At the HSE06 + spin-orbit coupling level, conduction electrons in La2OTe2 (#72) shows a S at carrier concentration 1e+18 cm⁻³ and T = 900 K of -262 μV/K, a S at carrier concentration 1e+19 cm⁻³ and T = 900 K of -312 μV/K and a S at carrier concentration 1e+20 cm⁻³ and T = 900 K of -141 μV/K.

According to HSE06 + spin-orbit coupling, hole transport in Bi3AsS6 (#11) has a S at carrier concentration 1e+19 cm⁻³ and T = 900 K of 504 μV/K, a S at carrier concentration 1e+20 cm⁻³ and T = 900 K of 327 μV/K and a S at carrier concentration 1e+21 cm⁻³ and T = 900 K of 136 μV/K.

At the r²SCAN + spin-orbit coupling level, conduction electrons in monoclinic SiP2O7 shows a S at carrier concentration 1e+18 cm⁻³ and T = 900 K of -556 μV/K, a S at carrier concentration 1e+19 cm⁻³ and T = 900 K of -358 μV/K and a S at carrier concentration 1e+20 cm⁻³ and T = 900 K of -172 μV/K.

At the r²SCAN + spin-orbit coupling level, holes in LaAg(CO3)2 (C2/c) (remark: The holes are so heavy that they may hop rather than move in bands, which the calculation assumes) shows a S at carrier concentration 1e+18 cm⁻³ and T = 900 K of 835 μV/K, a S at carrier concentration 1e+19 cm⁻³ and T = 900 K of 636 μV/K, a S at carrier concentration 1e+20 cm⁻³ and T = 900 K of 438 μV/K and a S at carrier concentration 1e+21 cm⁻³ and T = 900 K of 234 μV/K.

At the r²SCAN + spin-orbit coupling level, conduction electrons in Sn2InBr5 (#140) shows a S at carrier concentration 1e+18 cm⁻³ and T = 900 K of -623 μV/K, a S at carrier concentration 1e+19 cm⁻³ and T = 900 K of -426 μV/K, a S at carrier concentration 1e+20 cm⁻³ and T = 900 K of -234 μV/K and a S at carrier concentration 1e+21 cm⁻³ and T = 900 K of -98 μV/K.

According to HSE06, holes in Ho2O2Se (P-3m1) has a S at carrier concentration 1e+18 cm⁻³ and T = 900 K of 697 μV/K, a S at carrier concentration 1e+19 cm⁻³ and T = 900 K of 499 μV/K, a S at carrier concentration 1e+20 cm⁻³ and T = 900 K of 302 μV/K and a S at carrier concentration 1e+21 cm⁻³ and T = 900 K of 115 μV/K.

At the r²SCAN + spin-orbit coupling level, hole transport in Mo3MgS4 (#2) (remark: The undoped crystal's own electrons and holes change the coefficient by 10 μV/K or more up to 10¹⁸ per cm³ at 900 K, and the second set's often at heavier doping and lower temperature too. Those values hang on the gap, and on giving electrons and holes the same relaxation time. r2SCAN usually makes a gap too narrow. HSE06 gives these bands a gap of 1.89 eV) shows a S at carrier concentration 1e+18 cm⁻³ and T = 900 K of 680 μV/K, a S at carrier concentration 1e+19 cm⁻³ and T = 900 K of 577 μV/K, a S at carrier concentration 1e+20 cm⁻³ and T = 900 K of 380 μV/K and a S at carrier concentration 1e+21 cm⁻³ and T = 900 K of 184 μV/K.

At the HSE06 + spin-orbit coupling level, hole transport in Al2CuAsSe2 (#119) shows a S at carrier concentration 1e+18 cm⁻³ and T = 900 K of 718 μV/K, a S at carrier concentration 1e+19 cm⁻³ and T = 900 K of 520 μV/K, a S at carrier concentration 1e+20 cm⁻³ and T = 900 K of 327 μV/K and a S at carrier concentration 1e+21 cm⁻³ and T = 900 K of 159 μV/K.

According to HSE06 + spin-orbit coupling, holes in SrCaSn2Te4 (P2/m) has a S at carrier concentration 1e+18 cm⁻³ and T = 900 K of 533 μV/K, a S at carrier concentration 1e+19 cm⁻³ and T = 900 K of 341 μV/K, a S at carrier concentration 1e+20 cm⁻³ and T = 900 K of 184 μV/K and a S at carrier concentration 1e+21 cm⁻³ and T = 900 K of 79 μV/K.

According to r²SCAN + spin-orbit coupling, hole transport in Sc2ZnS4 (#227) (remark: The undoped crystal's own electrons and holes change the coefficient by 10 μV/K or more up to 10¹⁸ per cm³ at 900 K, and the second set's often at heavier doping and lower temperature too. Those values hang on the gap, and on giving electrons and holes the same relaxation time. r2SCAN usually makes a gap too narrow. HSE06 gives these bands a gap of 1.53 eV) has a S at carrier concentration 1e+18 cm⁻³ and T = 900 K of 542 μV/K, a S at carrier concentration 1e+19 cm⁻³ and T = 900 K of 509 μV/K, a S at carrier concentration 1e+20 cm⁻³ and T = 900 K of 316 μV/K and a S at carrier concentration 1e+21 cm⁻³ and T = 900 K of 140 μV/K.

At the HSE06 + spin-orbit coupling level, conduction electrons in AlBaGeF (#129) shows a S at carrier concentration 1e+18 cm⁻³ and T = 900 K of 39 μV/K, a S at carrier concentration 1e+19 cm⁻³ and T = 900 K of 38 μV/K, a S at carrier concentration 1e+20 cm⁻³ and T = 900 K of 29 μV/K and a S at carrier concentration 1e+21 cm⁻³ and T = 900 K of -42 μV/K.

According to HSE06 + spin-orbit coupling, hole transport in Zn2Si2As3P (#5) has a S at carrier concentration 1e+18 cm⁻³ and T = 900 K of 648 μV/K, a S at carrier concentration 1e+19 cm⁻³ and T = 900 K of 452 μV/K, a S at carrier concentration 1e+20 cm⁻³ and T = 900 K of 268 μV/K and a S at carrier concentration 1e+21 cm⁻³ and T = 900 K of 123 μV/K.

At the r²SCAN + spin-orbit coupling level, holes in Mg3Se2S (Cc) shows a S at carrier concentration 1e+18 cm⁻³ and T = 900 K of 779 μV/K, a S at carrier concentration 1e+19 cm⁻³ and T = 900 K of 581 μV/K, a S at carrier concentration 1e+20 cm⁻³ and T = 900 K of 383 μV/K and a S at carrier concentration 1e+21 cm⁻³ and T = 900 K of 191 μV/K.

At the r²SCAN + spin-orbit coupling level, conduction electrons in Al4CoPr (#51) (remark: The undoped crystal's own electrons and holes change the coefficient by 10 μV/K or more up to 10²¹ per cm³ at 300 K, up to 10²¹ at 600 K and up to 10²¹ at 900 K, and the second set's often at heavier doping and lower temperature too. Those values hang on the overlap, and on giving electrons and holes the same relaxation time. In the DFT code and without spin-orbit coupling, HSE06 gives these bands no gap) shows a S at carrier concentration 1e+18 cm⁻³ and T = 900 K of -6 μV/K, a S at carrier concentration 1e+19 cm⁻³ and T = 900 K of -7 μV/K, a S at carrier concentration 1e+20 cm⁻³ and T = 900 K of -8 μV/K and a S at carrier concentration 1e+21 cm⁻³ and T = 900 K of -23 μV/K.